[r2SCAN meta-GGA] TiRh6Al5 (Cmmm): volume of the conventional unit cell = 323.5 Å³, number of atoms in the cell = 24
[DFT (PBE)] rock-salt PbTe (No. 225): volume of the conventional unit cell (Z = 4) = 283.4 Å³
[HSE06+D3] C28H12F4N4O2S2 (P-1): conventional cell volume (52 atoms) = 591.0 Å³
[DFT (PBEsol)] lead zirconium titanium oxide (Pb2ZrTiO6) (No. 99): unit cell volume (10 atoms) = 135.4 Å³